First-principles data

| Compound | Symmetry | System | Method | Remark | Substitution energy E_sub [eV] |
|---|---|---|---|---|---|
| C1 Ga6 Ta10 | P3̄1m | substitutional Pb impurity at the Ga site (Pb(Ga)), 1 in 12 | r2SCAN+SOC | doubtful: it includes the strain energy of another functional's geometry | 2.24 |
| BiInMn2O6 | R3 | Sn substituting for Bi, 1 in 4 | HSE06 hybrid DFT | doubtful: it includes the strain energy of another functional's geometry | -1.92 |
| O4 Sn2 Ti1 | P4₂/mbc | substitutional Pd impurity at the Sn site (Pd(Sn)), 1 in 8 | MS1 | doubtful: it includes the strain energy of another functional's geometry | 2.13 |
| A15 Ti₃Ir | - | substitutional Bi impurity at the Ti site (Bi(Ti)), 1 in 24 | GGA-PBEsol | - | 0.94 |
| Cd7 S6 Se1 | R3m | substitutional Te impurity at the S site (Te(S)) (site 2 of 6), 1 in 18 | r2SCAN+D3(BJ)+SOC | doubtful: it includes the strain energy of another functional's geometry | 0.88 |
| As1 C1 Nb1 Ta1 | P3̄m1 | substitutional Ge impurity at the As site (Ge(As)), 1 in 8 | rMS-RPBEl | doubtful: it includes the strain energy of another functional's geometry | 0.43 |
| γ-GaSe | R3m | Ru substituting for Ga (site 2 of 2), 1 in 14 | rVV10 | - | 2.72 |
| RhBiS | P213 | Te substituting for Bi, 1 in 8 | r2SCAN meta-GGA | - | 0.17 |
| Ir1 La2 Pt3 Si4 | P4̄m2 | substitutional Ga impurity at the Pt site (Ga(Pt)) (4-fold site), 1 in 12 | TM | doubtful: it includes the strain energy of another functional's geometry | 1.27 |
| Ni2 Pd1 Sn1 | P4/mmm | substitutional Ag impurity at the Pd site (Ag(Pd)), 1 in 8 | HSE06 hybrid DFT | doubtful: it includes the strain energy of another functional's geometry | 1.07 |
| Nb1 S8 Ta2 W1 | P3m1 | substitutional vanadium impurity at the Ta site (site 2 of 2), 1 in 6 | HSE06 hybrid DFT | doubtful: it includes the strain energy of another functional's geometry | -0.69 |
| Sc1 Ti3 | P6₃/mmc | substitutional Lu impurity at the Sc site (Lu(Sc)), 1 in 6 | OFR2 | doubtful: it includes the strain energy of another functional's geometry | 0.25 |
| TiCr2 | Fd-3m | Mo substituting for Cr, 1 in 16 | MACE-MPA-0 (machine-learned potential) | - | 0.31 |
| B2 PdAl | Pm-3m | Cd substituting for Al, 1 in 16 | MACE-MPA-0 (machine-learned potential) | - | 1.05 |
| BiSb5Se2Te7 | P3m1 | As substituting for Se (3-fold site), 1 in 6 | SCAN | doubtful: it includes the strain energy of another functional's geometry | 0.89 |
| ordered GaP₀.₁₂₅As₀.₈₇₅ | Cm | substitutional Si impurity at the Ga site (Si(Ga)) (site 2 of 8), 1 in 16 | GGA-PBEsol | doubtful | 1.16 |